## PtNi (space group P-6m2)
LDA (VWN) results
total magnetic moment: 1.04 μB per formula unit

## Sc3MgCo2 (space group P4/mmm)
r2SCAN results
total magnetic moment per formula unit: 1.08 μB